crystal; space group; method; result
CsCuWSe4; Pma2, orthorhombic; r²SCAN+rVV10; M_tot per f.u. 0.00 μ_B
WB2O6; Pmn21; DFT-r2SCAN; magnetic moment 0.00 μB per formula unit
BiVAs2Br2; Pmm2, orthorhombic; r²SCAN+rVV10; magnetic moment per formula unit 0.01 μB
Ga(NH3)H3; R3m; HSE06+D3; magnetic moment 0.00 μB per formula unit
β-BaCu2S2; -; DFT-r2SCAN; magnetic moment 0.00 μB per formula unit
rock-salt BaS; Fm-3m; DFT-PBE; total spin moment per formula unit 0.00 μB
Ta2NbTe6; C2/m, monoclinic; r²SCAN+rVV10; total magnetic moment 0.00 μB/formula unit
V32N3; P2/m, monoclinic; DFT-r2SCAN; net magnetic moment 0.00 μB/formula unit